First-principles data

crystal, symmetry, case, method, remark, result
MnP-type WP, "Pnma, #62", -, HSE06 hybrid DFT, without LO-TO splitting, top zone-centre optical mode 439 cm-1
Si₂CSn, "Pmm2, #25", -, r2SCAN meta-GGA, -, formation energy 0.88 eV atom⁻¹
indium gallium phosphide (In₃GaP₄), "P4̄3m, #215", conduction electrons, HSE06 + SOC, -, largest ratio of power factor to scattering time at 300 K with a thermopower of at least 100 μV/K in magnitude 1.2 ×10¹⁰ W/(m K² s); largest ratio of power factor to scattering time at 600 K with a thermopower of at least 100 μV/K in magnitude 5.2 ×10¹⁰ W/(m K² s); largest ratio of power factor to scattering time at 900 K with a thermopower of at least 100 μV/K in magnitude 17 ×10¹⁰ W/(m K² s)
iron aluminum boride (Fe₂AlB₂), "Cmmm, #65", "Al 2p core level, reference: aluminium, in space group 225", r2SCAN meta-GGA, -, BE relative to EF 72.76 eV; core-electron binding energy shift (ΔCEBE) 0.06 eV; core-level shift in the initial-state approximation -0.51 eV; screening correction to the initial-state core-level shift 0.57 eV
scandium titanium zinc nitride (ScTi₂ZnN), "P4/mmm, #123", -, r2SCAN meta-GGA, -, Sc-site Vzz -5.69 ×10²¹ V/m²; EFG asymmetry parameter η at the Sc site 0.00; Sc quadrupolar coupling constant CQ (absolute value) 30.3 MHz; maximum scandium nuclear quadrupole resonance (NQR) frequency 6.49 MHz; Ti-site Vzz -9.66 ×10²¹ V/m²; EFG asymmetry parameter η at the Ti site 0.28
BaAg₂SiS₄, "I222, #23", -, r2SCAN meta-GGA, signs depend on the cell's orientation, piezoelectric strain coefficient d14 1.2 pC/N; piezoelectric strain coefficient d25 -9.6 pC/N; piezoelectric strain coefficient d36 2.2 pC/N
ZnF2·2H2O, C2/m, -, r2SCAN+rVV10, -, energy above the hull (EAH) 2 meV/atom; cohesion energy 3.65 eV atom⁻¹; mass density 3.19 g/cm³
zirconium niobium telluride (ZrNbTe₃), "C2/m, #12", -, r2SCAN+rVV10, -, elastic stiffness constant C46 2.3 GPa